| crystal | space group | theory | result |
|---|---|---|---|
| CoGa3 | Cmcm | DFT (r2SCAN) | Co 3d PDOS at E_F (states/eV/Co atom) 0.30; Ga 4s PDOS at E_F (states/eV/Ga atom) 0.043; Ga 4p PDOS at E_F (states/eV/Ga atom) 0.11 |
| BaMn4O8 | I4/m, tetragonal | r²SCAN+U | Ba 5d PDOS at E_F (states/eV/Ba atom) 0.022; Mn 3d PDOS at E_F (states/eV/Mn atom) 0.26; O 2p PDOS at E_F (states/eV/O atom) 0.13 |
| Dy3Os | Pnma, orthorhombic | DFT (r2SCAN) | Dy 5d PDOS at E_F (states/eV/Dy atom) 0.61; Os 5d PDOS at E_F (states/eV/Os atom) 0.26 |
| La4ZnGaN | Cmcm | DFT (r2SCAN) | La 5d PDOS at E_F (states/eV/La atom) 0.22; La 4f PDOS at E_F (states/eV/La atom) 0.038; Zn 3d PDOS at E_F (states/eV/Zn atom) 0.003; Ga 4s PDOS at E_F (states/eV/Ga atom) 0.011; Ga 4p PDOS at E_F (states/eV/Ga atom) 0.40; N 2p PDOS at E_F (states/eV/N atom) 0.013 |